{"formula": "sphalerite-type cadmium telluride", "case": "Ru replacing Cd (RuCd)", "xc": "DD-RSH-CAM", "Franck–Condon relaxation energy on hole trapping by the -1 charge state [eV]": 0.23, "average phonon energy for hole capture in charge state -1 [meV]": 15, "lower bound on the HR factor for hole capture at charge -1": 15.3}
{"formula": "Sb2OF8", "sg": "P2/c", "xc": "r2SCAN+rVV10", "CBM effective mass [m_0]": 1.10}
{"formula": "tetragonal CuZnS₂", "sg": "No. 115", "xc": "DFT (r2SCAN)", "Drude plasma frequency [eV]": 3.65, "root-mean-square Fermi velocity [×10⁵ m/s]": 3.64, "ρλ [×10⁻¹⁶ Ω m²]": 14.9, "ħω_p,min [eV]": 2.97, "ωp,max [eV]": 3.95, "ρλ product along the best axis [×10⁻¹⁶ Ω m²]": 13.0}
{"formula": "trigonal PoBiBr", "sg": "No. 156", "case": "+1% uniaxial strain parallel to [11-20]", "xc": "r2SCAN+D3(BJ)", "hole eff. mass (directional harmonic avg.) [m_0]": 0.844, "median energy of optical excitations [eV]": 3.324, "total energy per atom referenced to zero strain [meV per atom]": 0.401, "uniaxial stress (tension positive) [GPa]": 0.388}
{"formula": "orthorhombic Ba₂Ga₃Ge", "sg": "No. 25", "xc": "DFT (r2SCAN)", "incompressibility [GPa]": 45}
{"formula": "RbYbZrF7", "sg": "Cmcm", "xc": "DFT (r2SCAN)", "rubidium 4p occupation number per atom": 6.0, "occupied Rb 4p band centre relative to the VBM [eV]": -13.66, "ytterbium 5d occupation number per atom": 0.7, "occupied Yb 5d band centre relative to the VBM [eV]": -8.93, "ytterbium 4f occupation number per atom": 13.8, "occupied Yb 4f band centre relative to the VBM [eV]": -0.16}
{"formula": "tetragonal U₃Si₂Ge₂", "sg": "No. 139", "xc": "MACE-MPA-0 (machine-learned potential)", "remark": "without LO-TO splitting", "highest-frequency Γ mode without LO–TO splitting [cm⁻¹]": 324}
{"formula": "trigonal CaAgCrCl₆", "sg": "No. 163", "xc": "r2SCAN+U", "electron density-of-states effective mass [m_0]": 3.3, "effective density of states for electrons at T = 300 K [cm^-3]": 1.5e+20, "spacing of the two lowest conduction bands in the spin channel of the CBM [eV]": 0.03, "opposite-spin CB edge relative to the overall CB minimum [eV]": 1.32, "valence-band hole effective mass [m_0]": 2.3, "valence-band density-of-states effective mass [m_0]": 7.0}
{"formula": "hexagonal Sc₅Si₃", "sg": "No. 193", "case": "As at infinite dilution", "xc": "DFT (r2SCAN)", "remark": "it replaces Si; with a chemical potential of -2.16 eV for the replaced atom", "enthalpy of solution from the pure element [eV]": -3.45}
{"formula": "monoclinic IrZnSn₄", "sg": "No. 12", "xc": "DFT (r2SCAN)", "density of states at the Fermi level with spin-orbit coupling [per eV per atom]": 0.41}
{"formula": "monoclinic sodium bismuth titanate", "sg": "No. 15", "xc": "optPBE-vdW", "mean atomic volume [Å3/atom]": 15.9}
{"formula": "luzonite-type In₀.₂₅Ga₀.₇₅As", "case": "In-on-Ga antisite defect (InGa), in the growth limit that most favours this defect", "xc": "r2SCAN+rVV10 with HSE06 band edges", "midgap formation energy [eV]": 0.03}
{"formula": "cubic Bi₅Se₈", "sg": "No. 216", "xc": "r2SCAN+rVV10", "computed bandgap [eV]": 0.00}
{"formula": "Rb3RhH6", "sg": "Fm-3m", "xc": "HSE06+BSE", "RI at 589 nm (incl. excitons)": 1.999}
{"formula": "tetragonal hafnium silicate", "sg": "No. 141", "case": "F-Y pair (FO–YHf)", "xc": "hybrid DFT (HSE06)", "remark": "shallow levels aren't counted", "most positive stable net charge [e]": 1}
{"formula": "trigonal Sr₃Ga₃Ge₂TaO₁₄", "sg": "No. 150", "case": "(10-10) surface plane", "xc": "DFT (r2SCAN)", "surface energy σ [J/m²]": 0.99}
{"formula": "monoclinic AuSbSe", "sg": "No. 6", "xc": "DFT (r2SCAN)", "interband ε2 at 0.5 eV": 44, "interband ε2 at 0.75 eV": 40, "interband ε2 at 1 eV": 34, "interband ε2 at 1.25 eV": 31, "interband ε2 at 1.5 eV": 25, "interband ε2 at 2 eV": 19}
{"formula": "monoclinic Nb₂V₄Mo₃", "sg": "No. 12", "xc": "DFT (r2SCAN)", "EFG tensor eigenvalue Vzz for Nb [×10²¹ V/m²]": 0.87, "quadrupole asymmetry parameter for niobium": 0.48, "magnitude of e²qQ/h at the Nb site [MHz]": 6.74, "highest pure quadrupole resonance frequency of niobium [MHz]": 1.10}
{"formula": "tetragonal Rb₃WF₇", "sg": "No. 127", "xc": "r2SCAN+U", "net magnetic moment μ [μ_B/atom]": 0.18}
{"formula": "rhombohedral K₂Cd(SeO₃)₂", "sg": "No. 166", "case": "O self-interstitial (Oᵢ)", "xc": "r2SCAN with HSE06 band edges", "remark": "further charges may be stable", "trap level Et − Ev (+1/0) [eV]": 0.78, "trap depth Ec − Et (+1/0) [eV]": 4.69, "trap level Et − Ev (−1/−2) [eV]": 3.91, "trap depth Ec − Et (−1/−2) [eV]": 1.56}
{"formula": "trigonal In₅AlSb₃As₃", "sg": "No. 156", "xc": "PET-OMat-S (machine-learned potential)", "minimum optical phonon frequency ω_min at the Γ point (imaginary modes negative) [cm⁻¹]": 23.14, "orientation-averaged phonon thermal conductivity at 300 K [W m-1 K-1]": 5.140, "κph(300 K) perpendicular to the c axis [W m-1 K-1]": 5.603, "c-axis κ_lat at 300 K [W m-1 K-1]": 4.216, "Tr(κL)/3 at 300 K with zero isotopic mass variance [W m-1 K-1]": 5.152}
{"formula": "monoclinic Sc₂V₂O₇", "sg": "No. 12", "case": "non-spin-polarized", "xc": "SOGGA", "energy relative to the ferromagnetically initialized configuration [meV per V atom]": 208.9}
{"formula": "orthorhombic nickel digermanide", "sg": "No. 58", "xc": "hybrid DFT (HSE06)", "minimum optical phonon frequency ω_min at the Γ point (imaginary modes negative) [cm⁻¹]": 62.58}
{"formula": "cubic KHg₂UCl₆", "sg": "No. 225", "xc": "r2SCAN+U", "computed bandgap [eV]": 1.15}
{"formula": "tetragonal Cd₄SSe₂Te", "sg": "No. 121", "case": "(100) surface plane, 6.1 Å thick", "xc": "HISS", "surface ionization energy [eV]": 6.83}
{"formula": "cubic ScRh₃C", "sg": "No. 221", "xc": "DFT (r2SCAN)", "second-order elastic constant C11 [GPa]": 378, "second-order elastic constant C12 [GPa]": 159, "second-order elastic constant C44 [GPa]": 85.9}
{"formula": "CdZnGe2P4", "sg": "I-4", "case": "C on P's site, in the growth that favours it most", "xc": "r2SCAN with HSE06 band edges", "defect formation energy of the +1 charge state for EF at the valence band edge [eV]": 3.22, "defect formation energy of the 0 charge state for EF at the valence band edge [eV]": 3.02, "defect formation energy of the -1 charge state for EF at the valence band edge [eV]": 3.05}
{"formula": "CoNbO4", "sg": "C2/m", "case": "interstitial O, in equilibrium with the phases into which the crystal would decompose", "xc": "r2SCAN with HSE06 band edges", "remark": "further charges may be stable", "midgap formation energy [eV]": 2.19}
{"formula": "BaZr0.5Nb0.5O3", "sg": "Pm-3m", "case": "random alloy", "xc": "DFT (r2SCAN)", "mean atomic volume [Å3/atom]": 14.3}
{"formula": "monoclinic RbHg₅Cl₁₁", "sg": "No. 12", "xc": "r2SCAN+rVV10", "mean atomic volume [Å3/atom]": 27.0}
{"formula": "Ba2PtGa5", "sg": "Cmcm", "xc": "DFT (r2SCAN)", "interband ε2 at 3 eV": 14, "interband ε2 at 5 eV": 5.5}
{"formula": "monoclinic YPd₃P₂", "sg": "No. 12", "xc": "DFT (r2SCAN)", "worst-axis ρ0λ [×10⁻¹⁶ Ω m²]": 45.4}